1. ZnMgSe2 (#166), +1% biaxial strain parallel to (0001): TASK theoretical band gap 1.8 eV
2. Rb2RhTe3O12 (R-3m): r2SCAN meta-GGA theoretical band gap 0.2 eV
3. AlB2-type Zn2Sc, -2% biaxial strain parallel to (0001): rSCAN theoretical band gap 0.0 eV
4. Ag2MnO6P (#12): HSE06 hybrid DFT theoretical band gap 0.8 eV